Tl<sub>3</sub>Co deposited on ZrO<sub>2</sub> was studied in r2SCAN (remark: a learned potential made the glass), where its Φ<sub>m</sub>,vac (separated metal slab) equals 3.56 eV and its unrelaxed W<sub>ad</sub> equals 0.392 J/m^2.

Ir<sub>3</sub>Sr deposited on HfO<sub>2</sub> was studied in r2SCAN (remark: a learned potential made the glass), where its Φ<sub>m</sub>,vac (separated metal slab) equals 2.56 eV and its unrelaxed W<sub>ad</sub> equals 2.30 J/m^2.

crystalline Mo<sub>3</sub>Nb deposited on HfO<sub>2</sub>, with 7 O/nm² at the interface was studied in r2SCAN (remark: a learned potential made the glass), where its Φ<sub>m</sub>,vac (separated metal slab) equals 5.509 eV and its unrelaxed W<sub>ad</sub> equals 3.051 J/m^2.

crystalline Hf<sub>3</sub>ZrN<sub>4</sub> deposited on HfSiO<sub>4</sub>, with 4.5 O/nm² at the interface was studied in r2SCAN (remark: a learned potential made the glass), where its Φ<sub>m</sub>,vac (separated metal slab) equals 4.754 eV.

Within r2SCAN, crystalline Mo3HfN4 on amorphous HfO2 with 7 O/nm² between them (remark: a learned potential made the glass) is found to have a Φ<sub>m</sub>,vac (separated metal slab) of 5.669 eV.

Sn<sub>3</sub>Pt deposited on ZrO<sub>2</sub> was studied in r2SCAN (remark: a learned potential made the glass), where its Φ<sub>m</sub>,vac (separated metal slab) equals 4.26 eV and its unrelaxed W<sub>ad</sub> equals 0.445 J/m^2.

PtY on amorphous HfO2 was studied in r2SCAN (remark: a learned potential made the glass), where its Φ<sub>m</sub>,vac (separated metal slab) equals 2.97 eV and its unrelaxed W<sub>ad</sub> equals 2.71 J/m^2.

Within r2SCAN, largely disordered CaCu on amorphous HfO2 with 2 O/nm² between them (remark: a learned potential made the glass) is found to have a Φ<sub>m</sub>,vac (separated metal slab) of 2.898 eV and an unrelaxed W<sub>ad</sub> of 2.912 J/m^2.